Computed values

crystal	method	remark	barrier height for holes going from the film to the substrate [eV]	barrier height for electrons going from the substrate to the film [eV]
SnO(001)/In<sub>2</sub>S<sub>3</sub>(001) heterojunction	r²SCAN+rVV10 with HSE06 band edges	-	1.49	-0.20
Ag<sub>3</sub>PS<sub>4</sub>(010)/La<sub>3</sub>TaO<sub>7</sub>(110) heterojunction	r²SCAN+rVV10 with HSE06 band edges	-	0.59	-2.04
Sb<sub>2</sub>Te<sub>3</sub>(0001)/Si(100) heterojunction, fit 4	r²SCAN+rVV10 with HSE06 band edges	-	0.242	-0.662
P-3m1 Ge2Sb2Te5(0001) on I41/amd GdVO4(100)	r²SCAN+rVV10 with HSE06 band edges	4f levels left out	3.82	-0.31
C2/c MgGeO3(11-1) on Pmn21 Ag3PS4(010)	r²SCAN+rVV10 with HSE06 band edges	-	-0.555	1.73
BeTe(110)/InGaP<sub>2</sub>(112) [zincblende (110)] heterojunction	HSE06 hybrid DFT	not checked against measurements	0.24	0.83
F-43m CuBr(110) on I-42d ZnGeAs2(110)	r²SCAN+rVV10 with HSE06 band edges	this method missed its lab check	-0.60	0.57
R3m GeTe(11-20) on R-3m LaSb5O12(10-14)	r²SCAN+rVV10 with HSE06 band edges	-	3.42	-0.58
Ge<sub>2</sub>Sb<sub>2</sub>Te<sub>5</sub>(0001)/PtS<sub>2</sub>(0001) heterojunction	r²SCAN+rVV10 with HSE06 band edges	-	0.79	-0.08
SiC<sub>2</sub>N<sub>4</sub>(111)/TlAgTe(100) heterojunction	r²SCAN+rVV10 with HSE06 band edges	-	-2.05	2.64
Fm-3m RbI(100) on Fm-3m SrO(100)	r²SCAN+rVV10 with HSE06 band edges	-	-0.909	-1.08
SiO<sub>2</sub>(100) (P4<sub>1</sub>2<sub>1</sub>2)/Ge(110) heterojunction	r²SCAN+rVV10 with HSE06 band edges	-	-4.18	2.71
HfPdSn(110)/GaAs(110) heterojunction	r²SCAN+rVV10 with HSE06 band edges	-	0.295	-0.431
NiO(100)/BaCu<sub>2</sub>O<sub>2</sub>(001) heterojunction	r²SCAN+rVV10 with HSE06 band edges	-	-0.38	1.66
F-43m CdTe(110) on F-43m GaN(110)	r²SCAN+rVV10 with HSE06 band edges	-	1.03	-0.68
F-43m GaAs(100) on P21/c La2Si2O7(001), fit 2	r²SCAN+rVV10 with HSE06 band edges	-	3.86	-1.79
P-4m2 AlInP2(112) [zincblende (110)] on P-4m2 AlGaAs2(112) [zincblende (110)], fit 2	HSE06 hybrid DFT	not checked against measurements	-0.39	0.03
LaSeF(10-10)/Ge(100) heterojunction	r²SCAN+rVV10 with HSE06 band edges	-	-1.64	0.138
Cs<sub>2</sub>S(100)/tetragonal HfO<sub>2</sub>(100) heterojunction	r²SCAN+rVV10 with HSE06 band edges	-	1.93	-1.15
Li<sub>2</sub>S(111)/c-BN(110) heterojunction	r²SCAN+rVV10 with HSE06 band edges	-	1.98	0.52
KHoS<sub>2</sub>(10-14)/tetragonal BaTiO<sub>3</sub>(110) heterojunction, fit 2	r²SCAN+rVV10 with HSE06 band edges	4f levels left out	2.20	2.10
monoclinic ZrO<sub>2</sub>(110)/PrBr<sub>3</sub>(11-20) heterojunction	r²SCAN+rVV10 with HSE06 band edges	4f levels left out	1.04	1.93
Fm-3m SrCl2(111) on P63/mmc WSe2(0001)	r²SCAN+rVV10 with HSE06 band edges	-	-2.86	2.37
cubic CuI(110)/MgTe<sub>2</sub>(110) heterojunction	r²SCAN+rVV10 with HSE06 band edges	-	0.33	1.14